Simulation summary

formula & symmetry & system & method & remark & result \\
\hline
La-Ni-Zn compound La$_{3}$NiZn & #12 & - & r2SCAN & - & elastic constant C$_{11}$ 69.2 GPa; elastic constant C$_{12}$ 33.0 GPa; elastic constant C$_{13}$ 41.1 GPa; elastic constant C$_{22}$ 78.7 GPa; elastic constant C$_{23}$ 28.6 GPa; elastic constant C$_{33}$ 58.6 GPa \\
P4/mmm MnPt(001) with a Pm-3m YPt$_{3}$(100) overlayer & - & - & r2SCAN+rVV10 & - & ideal work of separation 5.52 J m-2; minimum interfacial distance 2.66 Å; work function difference (film minus the substrate) 0.849 eV \\
PbCd2ZnSe4 & P1 & P1 order with 54% unlike pairs & r2SCAN & - & energy per atom referenced to the Cm-ordered phase with 46% unlike pairs -12.07 meV atom⁻¹ \\
HfTiNi$_{3}$CuGa$_{2}$ & #156 & superlattice with a 1 + 1 repeat & PET-OMat-S (machine-learned potential) & - & B$_{0}$ 147 GPa \\
La-Cu-Ga-Al compound La$_{2}$Cu$_{4}$GaAl & #164 & - & r2SCAN & - & average La Bader charge 1.40 e; average Cu Bader charge -0.87 e; average Ga Bader charge -0.35 e; average Al Bader charge 1.04 e \\
niobium silicide (Nb$_{4}$Si) & #131 & - & r2SCAN & - & mean atomic volume 17 Å³ per atom \\
ZrPO4 & Cm & - & r2SCAN & - & average second-order on-site IFC of Zr atoms 377 N/m; average second-order on-site IFC of P atoms 792 N/m; average second-order on-site IFC of O atoms 312 N/m \\
P63/m Si3N4(0001) on R-3m YOF(0001) & - & - & r2SCAN+rVV10 with HSE06 band edges & - & VBM of the film relative to the substrate 2.64 eV; CBM of the film relative to the substrate 1.78 eV \\
Ru-Co-Ni-Al compound RuCoNiAl$_{3}$ & #99 & ε$_{biax}$ = +2% in the (110) plane & HSE06 & - & min. optical phonon freq. at Γ (imag. as negative) 124.1 cm^-1 \\
CaIn2P2 & R-3m & electrons & r2SCAN + SOC & The undoped crystal's own electrons and holes change the coefficient by 10 μV/K or more up to 10¹⁸ per cm³ at 900 K, and the second set's often at heavier doping and lower temperature too. Those values hang on the gap, and on giving electrons and holes the same relaxation time. r2SCAN usually makes a gap too narrow. HSE06 gives these bands a gap of 1.12 eV & thermopower S with 1e+18 carriers/cm³ at 300 K -424 uV/K; thermopower S with 1e+19 carriers/cm³ at 300 K -233 uV/K; thermopower S with 1e+20 carriers/cm³ at 300 K -87 uV/K; thermopower S with 1e+21 carriers/cm³ at 300 K -50 uV/K \\
lutetium oxyorthosilicate (Lu$_{2}$SiO$_{5}$) & #14 & Cl at the O position (Cl$_{O}$), atomic position 4e: 0.29, 0.06, 0.3 & r2SCAN with HSE06 band edges & - & PL FWHM (300 K, hole capture, initial charge -1) 0.85 eV \\
AlMoO(PO$_{4}$)$_{2}$ & #130 & - & r2SCAN+U & - & d ln M/d ln V 0.08; modulus of hydrostatic compression 31.7 GPa \\